Simulation summary

Task: estimate the r2SCAN+rVV10 result for tetragonal Cs<sub>2</sub>Li<sub>2</sub>TiS<sub>4</sub> [P4<sub>2</sub>/mcm].
Answer: bulk over shear modulus 1.62, longitudinal sound speed 3.69 km/s, transverse sound speed 2.15 km/s, mean sound speed 2.38 km/s, Debye temperature 237 K and minimum lattice thermal conductivity 0.50 W/(m K)

Task: estimate the r2SCAN result for Ruddlesden–Popper Li<sub>2</sub>SrNb<sub>2</sub>O<sub>7</sub> [I4/mmm].
Answer: bulk over shear modulus 1.55, longitudinal sound speed 6.76 km/s, transverse sound speed 3.98 km/s, mean sound speed 4.41 km/s, Debye temperature 578 K and minimum lattice thermal conductivity 1.6 W/(m K)